MS2 gives Ga2AlAsSb2 in Imm2, orthorhombic a volume of the unit cell (Z = 2) of 318.3 Å³ and a volume per atom of 26.52 Å³.

DFT (LDA) predicts that MgZrAu in P-62m has a volume of the conventional unit cell (Z = 3) of 170.4 Å³ and a volume per atom of 18.93 Å³.

r2SCAN-L gives D022 TaAl3 in I4/mmm, tetragonal a cell volume V of 124.6 Å³, a number of formula units Z of 2 and a volume per atom of 15.58 Å³.

DFT-PBEsol predicts that rock-salt ZrC in Fm-3m has a cell volume V of 102.1 Å³ and a number of formula units Z of 4.

MS1 gives Mg2Rh in P-3m1, trigonal a unit cell volume (6 atoms) of 98.39 Å³.

DFT-PBEsol predicts that O3-NaTiO2 in R-3m, rhombohedral has a volume of the conventional unit cell (hexagonal axes, 12 atoms) of 124.1 Å³ and a volume per atom of 10.34 Å³.

DFT (r2SCAN) gives Na3Eu2(BO3)3 in Amm2 a unit cell volume (Z = 2) of 393.0 Å³.

DFT (r2SCAN) gives Ga2Al3PAs4 in R3m, rhombohedral a cell volume V (hexagonal axes) of 669.9 Å³ and a number of formula units Z of 3.

PET-MAD-S 1.6 (machine-learned potential) predicts that GaAl2N3 in P3m1, trigonal has a unit cell volume (Z = 2) of 128.9 Å³.

MACE-MPA-0 (machine-learned potential) predicts that SrCo2P4 in I4/mmm, tetragonal has a cell volume of 233.0 Å³ and a number of formula units Z of 2.

HSE06+D3 predicts that CoGa2O4 in Imma has a unit-cell volume of 281.4 Å³ and a number of atoms in the cell of 28.

DFT-PBEsol predicts that ordered NbMo0.5W0.5PtAl5 in Fmm2, orthorhombic has a volume of the unit cell (64 atoms) of 970.9 Å³.